{"formula": "cubic AlNiCoNb", "sg": "P4̄3m", "xc": "MS-B86bl", "remark": "doubtful; another spin order may be lower", "magnetic moment per formula unit [μB]": 1.45}
{"formula": "NiMnAl2O6", "sg": "R3", "xc": "r2SCAN+U", "magnetic moment per formula unit [μB]": 1.0}